With PET-MAD-S 1.6 (machine-learned potential), we obtain for sodium calcium lutetium fluoride (NaCaLuF₆) (space group P3, #143) a unit-cell volume (Z = 1) of 106.0 Å³.

Calculations on the Pd-Au-Zn compound PdAu₃Zn₂ (space group C2/m, #12) with r²SCAN yield a unit-cell volume (24 atoms) of 394.6 Å³.